* orthorhombic CaP₄O₁₁ [Cmce, No. 64]: r²SCAN shifted to the HSE06 gap long-wavelength refractive index 1.50, ion-clamped dielectric constant 2.25, index of refraction n for 589 nm light 1.51, static electronic birefringence 0.027, birefringence value (Δn) at λ = 589 nm 0.027, ν_d 80 [experimental value: CaP4O11 (phase not stated): refractive index 1.499 (at 589 nm, greatest principal value)]
* monoclinic C₄H₂N₂NiO₅S [P2₁, No. 4]: r²SCAN+rVV10 shifted to the HSE06 gap long-wavelength refractive index 1.86, ion-clamped dielectric constant 3.47, index of refraction n for 589 nm light 1.91, static electronic birefringence 0.159, birefringence value (Δn) at λ = 589 nm 0.172, ν_d 22
* monoclinic Na₂Li₂NpO₄ [C2/m, No. 12]: r²SCAN shifted to the HSE06 gap long-wavelength refractive index 1.76, ion-clamped dielectric constant 3.11, index of refraction n for 589 nm light 1.80, static electronic birefringence 0.101, birefringence value (Δn) at λ = 589 nm 0.111, ν_d 28
* Li2PtCl4 [P4/mmm]: r²SCAN shifted to the HSE06 gap long-wavelength refractive index 1.87, ion-clamped dielectric constant 3.51, index of refraction n for 589 nm light 1.92, static electronic birefringence 0.154, birefringence value (Δn) at λ = 589 nm 0.160, E_onset (direct absorption, α = 1/μm) 4.98 eV
* tetragonal NaIn₄I₅ [I4/m, No. 87]: r²SCAN+rVV10 shifted to the HSE06 gap long-wavelength refractive index 2.53, ion-clamped dielectric constant 6.41, index of refraction n for 589 nm light 2.99, static electronic birefringence 0.072, birefringence value (Δn) at λ = 589 nm 0.210, E_onset (direct absorption, α = 1/μm) 2.12 eV
* orthorhombic Sr₂HgSbAs [Cmc2₁, No. 36]: r²SCAN shifted to the HSE06 gap + SOC long-wavelength refractive index 3.63, ion-clamped dielectric constant 13.1, index of refraction n for 589 nm light 3.93, static electronic birefringence 0.606, birefringence value (Δn) at λ = 589 nm 0.623, E_onset (direct absorption, α = 1/μm) 0.42 eV
* monoclinic diantimony trioxide [C2/m, No. 12]: r²SCAN+rVV10 shifted to the HSE06 gap long-wavelength refractive index 2.23, ion-clamped dielectric constant 4.97, index of refraction n for 589 nm light 2.39, static electronic birefringence 0.368, birefringence value (Δn) at λ = 589 nm 0.563, ν_d 8.4 [experimental value: Sb2O3 (phase not stated): refractive index 2.09 (powder, pigment, mean index); Sb2O3 (valentinite, Pccn): size of the birefringence 0.17 (single crystal)]
* orthorhombic Li₂CdSiO₄ [Pmn2₁, No. 31]: r²SCAN shifted to the HSE06 gap long-wavelength refractive index 1.71, ion-clamped dielectric constant 2.92, index of refraction n for 589 nm light 1.73, static electronic birefringence 0.026, birefringence value (Δn) at λ = 589 nm 0.028, ν_d 47
* orthorhombic plumbous oxide [Aem2, No. 39]: r²SCAN+rVV10 shifted to the HSE06 gap long-wavelength refractive index 2.56, ion-clamped dielectric constant 6.54, index of refraction n for 589 nm light 2.77, static electronic birefringence 0.158, birefringence value (Δn) at λ = 589 nm 0.248, ν_d 8.3 [experimental value: PbO (litharge, P4/nmm): refractive index 2.61; PbO (massicot, Pbcm): size of the birefringence 0.2 (at 671 nm, greatest minus least index, Li light)]
* monoclinic RbNa₃Ag₂Bi₂ [Pm, No. 6]: r²SCAN+rVV10 shifted to the HSE06 gap long-wavelength refractive index 3.41, ion-clamped dielectric constant 11.6, index of refraction n for 589 nm light 3.87, static electronic birefringence 0.814, birefringence value (Δn) at λ = 589 nm 1.341, E_onset (direct absorption, α = 1/μm) 1.03 eV
* orthorhombic Rb₂CuCl₃F [Amm2, No. 38]: r²SCAN+rVV10 shifted to the HSE06 gap long-wavelength refractive index 1.61, ion-clamped dielectric constant 2.59, index of refraction n for 589 nm light 1.64, static electronic birefringence 0.141, birefringence value (Δn) at λ = 589 nm 0.173, ν_d 22
* trigonal CsGdW₂O₈ [P3̄m1, No. 164]: r²SCAN shifted to the HSE06 gap long-wavelength refractive index 1.71, ion-clamped dielectric constant 2.93, index of refraction n for 589 nm light 1.74, static electronic birefringence 0.036, birefringence value (Δn) at λ = 589 nm 0.037, ν_d 39
* monoclinic K₂NbI₂Br₄ [C2/m, No. 12]: r²SCAN+rVV10 shifted to the HSE06 gap long-wavelength refractive index 2.08, ion-clamped dielectric constant 4.32, index of refraction n for 589 nm light 2.27, static electronic birefringence 0.167, birefringence value (Δn) at λ = 589 nm 0.333, E_onset (direct absorption, α = 1/μm) 1.64 eV
* rhombohedral Tl₂SrSnO₆ [R3, No. 146]: r²SCAN shifted to the HSE06 gap long-wavelength refractive index 2.24, ion-clamped dielectric constant 5.02, index of refraction n for 589 nm light 2.56, static electronic birefringence 0.061, birefringence value (Δn) at λ = 589 nm 0.094, E_onset (direct absorption, α = 1/μm) 2.06 eV
* monoclinic AgGaCl₅ [C2/c, No. 15]: r²SCAN+rVV10 shifted to the HSE06 gap long-wavelength refractive index 2.22, ion-clamped dielectric constant 4.93, index of refraction n for 589 nm light 2.00, static electronic birefringence 0.832, birefringence value (Δn) at λ = 589 nm 0.701, E_onset (direct absorption, α = 1/μm) 1.50 eV
* monoclinic Cr₃O₈ [C2/m, No. 12]: r²SCAN+U+rVV10 shifted to the HSE06 gap long-wavelength refractive index 2.53, ion-clamped dielectric constant 6.39, index of refraction n for 589 nm light 2.95, static electronic birefringence 0.326, birefringence value (Δn) at λ = 589 nm 0.713, E_onset (direct absorption, α = 1/μm) 2.07 eV
* BaCaZnS3 [Cmcm]: r²SCAN shifted to the HSE06 gap long-wavelength refractive index 2.20, ion-clamped dielectric constant 4.82, index of refraction n for 589 nm light 2.28, static electronic birefringence 0.028, birefringence value (Δn) at λ = 589 nm 0.032, ν_d 19
* tetragonal Fr₂IF [P4/nmm, No. 129]: r²SCAN+rVV10 shifted to the HSE06 gap long-wavelength refractive index 1.71, ion-clamped dielectric constant 2.92, index of refraction n for 589 nm light 1.74, static electronic birefringence 0.012, birefringence value (Δn) at λ = 589 nm 0.014, ν_d 31
* rhombohedral K₂PbBe₂F₈ [R3̄m, No. 166]: r²SCAN shifted to the HSE06 gap + SOC long-wavelength refractive index 1.54, ion-clamped dielectric constant 2.36, index of refraction n for 589 nm light 1.55, static electronic birefringence 0.013, birefringence value (Δn) at λ = 589 nm 0.012, ν_d 54
* baylissite (K₂Mg(CO₃)₂·4H₂O): r²SCAN+rVV10 shifted to the HSE06 gap long-wavelength refractive index 1.51, ion-clamped dielectric constant 2.29, index of refraction n for 589 nm light 1.52, static electronic birefringence 0.056, birefringence value (Δn) at λ = 589 nm 0.058, ν_d 77 [experimental value: refractive index 1.485 (baylissite, at 589 nm)]
* Fr4TeSe [P4/mmm]: r²SCAN+rVV10 shifted to the HSE06 gap long-wavelength refractive index 1.98, ion-clamped dielectric constant 3.92, index of refraction n for 589 nm light 2.13, static electronic birefringence 0.007, birefringence value (Δn) at λ = 589 nm 0.009, E_onset (direct absorption, α = 1/μm) 2.68 eV
* monoclinic KNaBe₂F₆ [C2/c, No. 15]: r²SCAN shifted to the HSE06 gap long-wavelength refractive index 1.35, ion-clamped dielectric constant 1.83, index of refraction n for 589 nm light 1.36, static electronic birefringence 0.003, birefringence value (Δn) at λ = 589 nm 0.003, ν_d 140
* monoclinic zinc selenite [P2₁/c, No. 14]: r²SCAN shifted to the HSE06 gap long-wavelength refractive index 1.83, ion-clamped dielectric constant 3.35, index of refraction n for 589 nm light 1.86, static electronic birefringence 0.124, birefringence value (Δn) at λ = 589 nm 0.134, ν_d 37
* tetragonal LiAlGeS₄ [I4̄, No. 82]: r²SCAN shifted to the HSE06 gap long-wavelength refractive index 2.17, ion-clamped dielectric constant 4.72, index of refraction n for 589 nm light 2.25, static electronic birefringence 0.014, birefringence value (Δn) at λ = 589 nm 0.022, ν_d 21